DFT results

r2SCAN+rVV10 gives AuAl5Te8 [P-42m] a mean phonon frequency (Au) of 53 cm-1, a mean phonon frequency (Al) of 274 cm-1 and a mean phonon frequency (Te) of 105 cm-1.